DFT results

Task: estimate the r2SCAN meta-GGA result for Sc<sub>3</sub>Zn<sub>2</sub>Al<sub>4</sub> (space group C2/m).
Answer: elastic shear modulus 72.6 GPa, modulus of elasticity in tension 171 GPa, Poisson's ratio (μ) 0.18, density ρ 3.86 g/cm³, B 86.7 GPa and elastic anisotropy index Aᵁ 0.20

Task: estimate the PET-OMAD-S (machine-learned potential) result for TiSi<sub>2</sub>C<sub>3</sub> (space group P3m1) (at 10 GPa).
Answer: lattice thermal conductivity at 300 K, averaged over x, y and z 126.1 W/(m·K), phonon thermal conductivity perpendicular to the c-axis at 300 K 159.4 W/(m·K), lattice thermal conductivity κ<sub>L</sub> along c at 300 K 59.40 W/(m·K) and average κ<sub>L</sub> at 300 K (isotopically pure) 142.6 W/(m·K)